GaTa3N6 (R-3) | r²SCAN | unit cell volume (hexagonal axes) 677.4 Å³ | number of formula units Z 6 | volume per atom 11.29 Å³
elpasolite Rb2KCrF6 | r²SCAN | unit cell volume 683.9 Å³ | number of formula units Z 4
Mg2SSe (R-3m, rhombohedral) | PBE | unit cell volume (hexagonal axes, 12 atoms) 231.6 Å³
Fe2Ni5 (C2/c, monoclinic) | PBEsol | unit cell volume 297.8 Å³ | number of atoms in the cell 28 | volume per atom 10.63 Å³
Pb3HgS4 (P4/mmm, tetragonal) | PET-OMAD-S (machine-learned potential) | unit cell volume 195.6 Å³ | number of formula units Z 1
Rb2Cu2HfSe4 (C2/m, monoclinic) | r²SCAN+rVV10 | unit cell volume 431.5 Å³ | number of formula units Z 2
NaLiGeS3 (Cc, monoclinic) | r²SCAN+rVV10 | unit cell volume (Z = 4) 505.7 Å³ | volume per atom 21.07 Å³
La2O2Br (P4/nmm, tetragonal) | r²SCAN+rVV10 | unit cell volume 233.0 Å³ | number of atoms in the cell 10
YMnFeSi2 (I-4m2, tetragonal) | r²SCAN | unit cell volume (10 atoms) 159.1 Å³ | volume per atom 15.91 Å³
Zr5Si (R32) | MACE-MPA-0 (machine-learned potential) | unit cell volume (hexagonal axes) 373.6 Å³ | number of formula units Z 3
tantalum dioxide (P21/c, monoclinic) | r²SCAN+D3(BJ)-ATM | unit cell volume 139.3 Å³ | number of atoms in the cell 12
Au2GeBr6 (C2/c, monoclinic) | r²SCAN+rVV10 | unit cell volume 1319 Å³ | number of formula units Z 4 | volume per atom 36.65 Å³
Al4SbAs3 (P-43m, cubic) | PBE | unit cell volume 201.8 Å³ | number of atoms in the cell 8
NaSr7Al4Nb4O24 (P-43m, cubic) | r²SCAN | unit cell volume (Z = 1) 470.0 Å³ | volume per atom 11.75 Å³
Ti5Mo (P-1, triclinic) | r²SCAN | unit cell volume (6 atoms) 100.9 Å³ | volume per atom 16.81 Å³
CeTeS (Pnma, orthorhombic) | r²SCAN+rVV10 | unit cell volume 300.0 Å³ | number of formula units Z 4